Simulation summary

Crystal, Space group, Case, Method, Result
SrAcAgSe3, "P21/m, No. 11", -, r2SCAN+rVV10, "band centre from the valence band top (filled shells, Se 4p) -2.01 eV"
Sr2Zn2O2TeSe, "P3m1, No. 156", free carriers (electrons), r2SCAN + SOC, Seebeck coefficient at 600 K (doping 1e+18 per cm³) -419 μV/K; Seebeck coefficient at 600 K (doping 1e+19 per cm³) -229 μV/K; Seebeck coefficient at 600 K (doping 1e+20 per cm³) -79 μV/K
Cu2HgGeSe2S2, Fmm2, electrons, HSE06 + SOC, Seebeck coefficient at 900 K (doping 1e+18 per cm³) -369 μV/K; Seebeck coefficient at 900 K (doping 1e+19 per cm³) -201 μV/K; Seebeck coefficient at 900 K (doping 1e+20 per cm³) -103 μV/K
1L-h-BN on a Ti(0001) electrode, -, -, r2SCAN+rVV10, unrelaxed work of separation 1.672 J/m²; spacing 2.154 Å; work function of the contact 4.703 eV; change of vacuum level on adding the sheet -1.485 eV
ordered Ba1.5Sr0.5Sn, "Ibam, No. 72", -, r²SCAN, mean phonon frequency 75 cm-1; Debye temperature of the mean phonon frequency 145 K; widest phonon gap 0 cm-1; zero point energy 14.0 meV/atom; isochoric specific heat at 298 K 0.200 J/(g K)
Sr2PdPtBi4, Amm2, -, r2SCAN+rVV10, colour CIELAB (L*) 74; colour CIELAB (a*) 2; colour CIELAB (b*) 7; colour CIELAB (C*) 7
Mg14ZnSi, "P-6m2, No. 187", -, r²SCAN, interband ε2 (3 eV) 4.1; interband ε2 (5 eV) 0.76
La2RhAu3Ga4, "P-4m2, No. 115", -, r²SCAN, states at the Fermi level per eV per atom of its element (La 5d) 0.79; states at the Fermi level per eV per atom of its element (La 4f) 0.079; states at the Fermi level per eV per atom of its element (Rh 4d) 0.97; states at the Fermi level per eV per atom of its element (Au 5d) 0.11; states at the Fermi level per eV per atom of its element (Ga 4s) 0.037; states at the Fermi level per eV per atom of its element (Ga 4p) 0.45